We ran Boltzmann equation in r²SCAN on orthorhombic CuMg2GaS4 [Pmn21] (temperature: 300) and found that its directionally averaged lattice contribution to the thermal conductivity at 300 K (DFT, r2SCAN) is 5.4 W m⁻¹ K⁻¹, its smallest principal value of the lattice thermal conductivity tensor at 300 K from the Boltzmann transport equation with r²SCAN is 4.82 W m⁻¹ K⁻¹, its anisotropy factor κ_lat(max)/κ_lat(min) at T = 300 K from the BTE with the r2SCAN meta-GGA is 1.21, its r2SCAN BTE mode-averaged phonon linewidth normalized by frequency at 300 K is 2.25 % and its off-diagonal fraction κOD/κL at 300 K (BTE, r2SCAN) is 3.76 %.